{"compound": "Fe2CoSi", "space_group": "Immm", "method": "DFT-r2SCAN", "G [GPa]": 97.8, "E-modulus [GPa]": 251, "Poisson's ratio": 0.28, "crystal density [g cm⁻³]": 7.42, "bulk modulus (K) [GPa]": 193, "elastic anisotropy index Aᵁ": 1.4}
{"compound": "ScBa2O3F", "space_group": "P4/nmm", "method": "DFT-r2SCAN", "G [GPa]": 43.1, "E-modulus [GPa]": 112, "Poisson's ratio": 0.30, "crystal density [g cm⁻³]": 5.48, "bulk modulus (K) [GPa]": 91.4, "elastic anisotropy index Aᵁ": 0.40}
{"compound": "CuCo3N", "space_group": "Pm-3m", "method": "DFT-r2SCAN", "G [GPa]": 100, "E-modulus [GPa]": 261, "Poisson's ratio": 0.30, "crystal density [g cm⁻³]": 8.19, "bulk modulus (K) [GPa]": 215, "elastic anisotropy index Aᵁ": 0.56}
{"compound": "ScOF", "space_group": "P21/c", "method": "DFT-r2SCAN", "G [GPa]": 31.9, "E-modulus [GPa]": 82.5, "Poisson's ratio": 0.29, "crystal density [g cm⁻³]": 3.60, "bulk modulus (K) [GPa]": 27.5, "elastic anisotropy index Aᵁ": 19}
{"compound": "GeSi8C9", "space_group": "P31m", "method": "r2SCAN+rVV10", "G [GPa]": 197, "E-modulus [GPa]": 457}
{"compound": "PdCu5Zn4", "space_group": "C2/m", "method": "DFT-r2SCAN", "G [GPa]": 43.3, "E-modulus [GPa]": 118, "Poisson's ratio": 0.36, "crystal density [g cm⁻³]": 9.03, "bulk modulus (K) [GPa]": 142, "elastic anisotropy index Aᵁ": 2.9}
{"compound": "InZnMgSc", "space_group": "Pmmm", "method": "DFT-r2SCAN", "G [GPa]": 36.5, "E-modulus [GPa]": 92.4, "Poisson's ratio": 0.27, "crystal density [g cm⁻³]": 5.18, "bulk modulus (K) [GPa]": 65.7, "elastic anisotropy index Aᵁ": 3.7}
{"compound": "Al5CuNiSr", "space_group": "Imm2", "method": "DFT-r2SCAN", "G [GPa]": 63.8, "E-modulus [GPa]": 153, "Poisson's ratio": 0.20, "crystal density [g cm⁻³]": 4.07, "bulk modulus (K) [GPa]": 83.2, "elastic anisotropy index Aᵁ": 0.10}
{"compound": "CaMn3(P2O7)2", "space_group": "P21/c", "method": "r2SCAN+U", "G [GPa]": 42.6, "E-modulus [GPa]": 111, "Poisson's ratio": 0.30, "crystal density [g cm⁻³]": 3.51, "bulk modulus (K) [GPa]": 89.5, "elastic anisotropy index Aᵁ": 0.29}
{"compound": "Fe5Zr2B4", "space_group": "Fmmm", "method": "DFT-r2SCAN", "G [GPa]": 84.6, "E-modulus [GPa]": 221, "Poisson's ratio": 0.30, "crystal density [g cm⁻³]": 6.92, "bulk modulus (K) [GPa]": 183, "elastic anisotropy index Aᵁ": 1.8}
{"compound": "MnBaGeS4", "space_group": "Fdd2", "method": "r2SCAN+rVV10", "G [GPa]": 17, "E-modulus [GPa]": 46}
{"compound": "ordered Ta0.75Nb0.25Tc", "space_group": "Im-3m", "method": "DFT-r2SCAN", "G [GPa]": 137, "E-modulus [GPa]": 352}
{"compound": "ordered Ba0.5Ca0.5Al2O4", "space_group": "Imm2", "method": "DFT-r2SCAN", "G [GPa]": 55.1, "E-modulus [GPa]": 139, "Poisson's ratio": 0.26, "crystal density [g cm⁻³]": 3.73, "bulk modulus (K) [GPa]": 94.7, "elastic anisotropy index Aᵁ": 0.14}
{"compound": "ZnCa2As2", "space_group": "Pm", "method": "DFT-r2SCAN", "G [GPa]": 35, "E-modulus [GPa]": 86}
{"compound": "La2PdAuZn4", "space_group": "Amm2", "method": "DFT-r2SCAN", "G [GPa]": 25.5, "E-modulus [GPa]": 69.3, "Poisson's ratio": 0.36, "crystal density [g cm⁻³]": 8.67, "bulk modulus (K) [GPa]": 79.0, "elastic anisotropy index Aᵁ": 1.5}
{"compound": "ilmenite TiNiO3", "space_group": "R-3", "experimental value": "density = 5 g/cm³ (hexagonal, 298 K)", "method": "r2SCAN+U", "G [GPa]": 92.2, "E-modulus [GPa]": 240, "Poisson's ratio": 0.30, "crystal density [g cm⁻³]": 5.07, "bulk modulus (K) [GPa]": 199, "elastic anisotropy index Aᵁ": 0.10}
{"compound": "CaRu2GaC", "space_group": "Cmcm", "method": "DFT-r2SCAN", "G [GPa]": 50.1, "E-modulus [GPa]": 135, "Poisson's ratio": 0.35, "crystal density [g cm⁻³]": 6.81, "bulk modulus (K) [GPa]": 145, "elastic anisotropy index Aᵁ": 0.26}
{"compound": "RhInBa3O6", "space_group": "R-3c", "method": "DFT-r2SCAN", "G [GPa]": 51.9, "E-modulus [GPa]": 135, "Poisson's ratio": 0.30, "crystal density [g cm⁻³]": 6.95, "bulk modulus (K) [GPa]": 111, "elastic anisotropy index Aᵁ": 0.30}
{"compound": "cadmoselite (CdSe)", "experimental value": "shear modulus = 15.3 GPa, Young's modulus = 50 GPa, Poisson's ratio = 0.37, density = 5.74 g/cm³ (300 K), bulk modulus = 55 GPa", "method": "r2SCAN+rVV10", "G [GPa]": 14.0, "E-modulus [GPa]": 38.8, "Poisson's ratio": 0.38, "crystal density [g cm⁻³]": 5.59, "bulk modulus (K) [GPa]": 53.9, "elastic anisotropy index Aᵁ": 0.22}
{"compound": "Tl4S3", "space_group": "P21/c", "experimental value": "density = 7.8 g/cm³ (monoclinic)", "method": "r2SCAN+rVV10", "G [GPa]": 10.2, "E-modulus [GPa]": 27.4, "Poisson's ratio": 0.34, "crystal density [g cm⁻³]": 7.82, "bulk modulus (K) [GPa]": 27.2, "elastic anisotropy index Aᵁ": 1.1}
{"compound": "Sc2YS4", "space_group": "Cmcm", "method": "DFT-r2SCAN", "G [GPa]": 48, "E-modulus [GPa]": 121}
{"compound": "Mg3Pd4Ga", "space_group": "I4/mmm", "method": "DFT-r2SCAN", "G [GPa]": 25.3, "E-modulus [GPa]": 70.8, "Poisson's ratio": 0.40, "crystal density [g cm⁻³]": 7.71, "bulk modulus (K) [GPa]": 116, "elastic anisotropy index Aᵁ": 17}
{"compound": "In2Ba6NF", "space_group": "Fm-3m", "method": "r2SCAN+rVV10", "G [GPa]": 15.3, "E-modulus [GPa]": 39.3, "Poisson's ratio": 0.29, "crystal density [g cm⁻³]": 5.30, "bulk modulus (K) [GPa]": 30.9, "elastic anisotropy index Aᵁ": 0.16}
{"compound": "Al7Au3Er", "space_group": "R-3c", "method": "DFT-r2SCAN", "G [GPa]": 69.0, "E-modulus [GPa]": 173, "Poisson's ratio": 0.25, "crystal density [g cm⁻³]": 8.07, "bulk modulus (K) [GPa]": 114, "elastic anisotropy index Aᵁ": 0.22}
{"compound": "Ta4Ba3O12", "space_group": "Im-3m", "method": "DFT-r2SCAN", "G [GPa]": 120, "E-modulus [GPa]": 301, "Poisson's ratio": 0.25, "crystal density [g cm⁻³]": 8.33, "bulk modulus (K) [GPa]": 204, "elastic anisotropy index Aᵁ": 0.23}
{"compound": "Y4GaTe3", "space_group": "P2/c", "method": "r2SCAN+rVV10", "G [GPa]": 37, "E-modulus [GPa]": 93}
{"compound": "Bi2Ba2O7", "space_group": "Imma", "method": "r2SCAN+rVV10", "G [GPa]": 57, "E-modulus [GPa]": 147}
{"compound": "NdCuGa3", "space_group": "I4mm", "method": "DFT-r2SCAN", "G [GPa]": 49.6, "E-modulus [GPa]": 126, "Poisson's ratio": 0.27, "crystal density [g cm⁻³]": 7.54, "bulk modulus (K) [GPa]": 91.1, "elastic anisotropy index Aᵁ": 0.35}
{"compound": "AuHf7O16", "space_group": "P1", "method": "DFT-r2SCAN", "G [GPa]": 107, "E-modulus [GPa]": 275}
{"compound": "Pt2Ba6Se", "space_group": "R3", "method": "DFT-r2SCAN", "G [GPa]": 8.8, "E-modulus [GPa]": 23.0, "Poisson's ratio": 0.30, "crystal density [g cm⁻³]": 5.15, "bulk modulus (K) [GPa]": 18.8, "elastic anisotropy index Aᵁ": 0.31}
{"compound": "MnNdAsO", "space_group": "P4/nmm", "method": "DFT-r2SCAN", "G [GPa]": 42.9, "E-modulus [GPa]": 108, "Poisson's ratio": 0.26, "crystal density [g cm⁻³]": 6.50, "bulk modulus (K) [GPa]": 74.7, "elastic anisotropy index Aᵁ": 0.44}
{"compound": "BiAlAu2", "space_group": "R-3m", "method": "DFT-r2SCAN", "G [GPa]": 27.7, "E-modulus [GPa]": 75.7, "Poisson's ratio": 0.36, "crystal density [g cm⁻³]": 12.2, "bulk modulus (K) [GPa]": 92.0, "elastic anisotropy index Aᵁ": 1.5}